DFT results

* RbSn2(PO4)3 in R-3, O vacancy, site 18f at 0.03 0.83 0.1: DD-RSH-CAM (remark: further charges may be stable) transition level above valence band (+2/0) 4.86 eV, transition level below conduction band (+2/0) 3.46 eV, transition level above valence band (0/-2) 7.07 eV, transition level below conduction band (0/-2) 1.25 eV
* La4N2Se3 in C2/c, monoclinic, point defect N_i: r²SCAN+rVV10 with HSE06 band edges (remark: further charges may be stable) transition level above valence band (-1/-3) 2.02 eV, transition level below conduction band (-1/-3) 0.36 eV
* amorphous Hf33.33O66.67, point defect Mg_Hf, average over sites: HSE06 hybrid DFT (remark: this method failed its lab check; a learned potential made the glass) transition level above valence band (-1/-2) 1.32 eV, transition level below conduction band (-1/-2) 4.30 eV
* zinc-blende aluminum nitride, point defect S_N: HSE06 hybrid DFT transition level above valence band (+1/0) 4.48 eV, transition level below conduction band (+1/0) 0.08 eV